{"formula": "Mn2P (dimanganese phosphide)", "sg": "P4/nmm", "xc": "DFT-r2SCAN", "unit-cell volume [Å³]": 76.44, "number of atoms in the cell": 6, "volume per atom [Å³]": 12.74}
{"formula": "P8Cl", "sg": "C2/m", "xc": "r²SCAN+rVV10", "unit-cell volume (36 atoms) [Å³]": 751.7, "volume per atom [Å³]": 20.88}
{"formula": "ZnPd3", "sg": "I4/mmm", "xc": "DFT-r2SCAN", "unit-cell volume [Å³]": 116.3, "number of formula units Z": 2, "volume per atom [Å³]": 14.54}
{"formula": "Rb2MnBr5", "sg": "P4/mmm", "xc": "r²SCAN+rVV10", "unit-cell volume (Z = 1) [Å³]": 275.4, "volume per atom [Å³]": 34.43}
{"formula": "RbNaMg2P2", "sg": "P4mm", "xc": "r²SCAN+rVV10", "unit-cell volume [Å³]": 148.1, "number of atoms in the cell": 6}
{"formula": "ZrRhGa", "sg": "P63/mmc", "xc": "vdW-DF-C09", "unit-cell volume [Å³]": 97.34, "number of atoms in the cell": 6}
{"formula": "Tl3MoCl5", "sg": "Pc", "xc": "r²SCAN+U+rVV10", "unit-cell volume (Z = 2) [Å³]": 513.0}
{"formula": "ZrTiCu", "sg": "P4/mmm", "xc": "r²SCAN+SOC", "unit-cell volume (6 atoms) [Å³]": 103.4, "volume per atom [Å³]": 17.24}
{"formula": "MgSb5", "sg": "C2/m", "xc": "r²SCAN+rVV10", "unit-cell volume (Z = 8) [Å³]": 1414}
{"formula": "Sc6MoO12", "sg": "R-3", "xc": "DFT-r2SCAN", "unit-cell volume (hexagonal axes) [Å³]": 643.8, "number of formula units Z": 3}
{"formula": "LiNbO3 (lithium metaniobate)", "sg": "Cmcm", "xc": "SevenNet-l3i5 (machine-learned potential)", "unit-cell volume [Å³]": 296.0, "number of formula units Z": 4}
{"formula": "CoPtGe2", "sg": "P21", "xc": "DFT (LDA)", "unit-cell volume (8 atoms) [Å³]": 112.9}